Q: What does PET-OMat-S (machine-learned potential) give for monoclinic CuPdRh$_{6}$ [C2/m, monoclinic] (under biaxial strain of +1.5% in the (001) plane, other dimensions fixed)?
A: The strain energy E$_{s}$ is 9.448 meV per atom and the avg. in-plane stress (+ = tension) is 6.968 GPa.

Task: estimate the rVV10 result for rhombohedral ordered In$_{0.75}$Ga$_{0.25}$Se$_{0.5}$S$_{0.5}$ [R3m, rhombohedral] (-1% isotropic strain within the (0001) plane).
Answer: strain energy E$_{s}$ 1.478 meV per atom and avg. in-plane stress (+ = tension) -0.871 GPa

Q: What does r2SCAN give for trigonal GeSi$_{3}$C$_{3}$Sn [P3m1, trigonal] (uniaxially strained by -3% along [0001]) (remark: doubtful)?
A: The strain energy E$_{s}$ is 14.19 meV per atom.

Task: estimate the r2SCAN result for tetragonal Zn$_{2}$MgO$_{3}$ [I4/mmm, tetragonal] (under biaxial strain of +2.25% in the (001) plane, other dimensions fixed).
Answer: strain energy E$_{s}$ 11.19 meV per atom and avg. in-plane stress (+ = tension) 7.834 GPa

Q: What does GFN1-xTB (tight binding) give for Ga2Al2BAs5 [R3m] (+1.5% biaxial strain in the (10-10) plane)?
A: The strain energy E$_{s}$ is 3.639 meV per atom and the avg. in-plane stress (+ = tension) is 1.865 GPa.

Q: What does PET-MAD-S 1.6+D3(BJ) (machine-learned potential) give for CaFe2O4-type strontium indium oxide (-1.6% isotropic strain within the (001) plane)?
A: The strain energy E$_{s}$ is 5.570 meV per atom and the avg. in-plane stress (+ = tension) is -4.347 GPa.

Q: What does GFN1-xTB (tight binding) give for rock-salt InN [Fm-3m] (+2.25% shear strain between [110] and [001])?
A: The strain energy E$_{s}$ is 1.137 meV per atom and the shear stress is 1.127 GPa.

Q: What does SevenNet-0 (machine-learned potential) give for monoclinic Rh$_{2}$CrTe$_{4}$ [C2/m, monoclinic] (-2% isotropic strain within the (100) plane)?
A: The strain energy E$_{s}$ is 4.435 meV per atom and the avg. in-plane stress (+ = tension) is -1.457 GPa.

Task: estimate the EAM (force field) result for L10 NiPt [P4/mmm] (+1.2% biaxial strain in the (100) plane).
Answer: strain energy E$_{s}$ 2.931 meV per atom and avg. in-plane stress (+ = tension) 3.114 GPa

Q: What does r2SCAN+SOC give for tetragonal ScBa$_{2}$O$_{3}$F [P4/nmm, tetragonal] (uniaxially strained by -0.8% along [001])?
A: The strain energy E$_{s}$ is 0.346 meV per atom and the uniaxial stress σ (positive in tension) is -0.845 GPa.

Task: estimate the r2SCAN result for LaAlS3 [R-3c] (-1.5% uniaxial strain along [1-100]).
Answer: strain energy E$_{s}$ 1.085 meV per atom and uniaxial stress σ (positive in tension) -1.152 GPa

Q: What does PBEsol give for isokite (MgCaPO$_{4}$F) (+2.25% shear deformation between [100] and [010])?
A: The strain energy E$_{s}$ is 0.261 meV per atom and the shear stress is 0.730 GPa.